Simulation summary

* SrNbSb2 in R-3m, #166: r2SCAN unit cell volume (hexagonal axes) 337.6 Å³, number of formula units Z 3
* WIrTiAl in F-43m, #216: PBEsol unit cell volume 236.7 Å³, number of formula units Z 4
* delta′-NbN in P63/mmc, #194: PW91 unit cell volume 42.94 Å³, number of atoms in the cell 4
* SrCaMgSbP in Cmc21: r2SCAN+rVV10 conventional cell volume (20 atoms) 569.8 Å³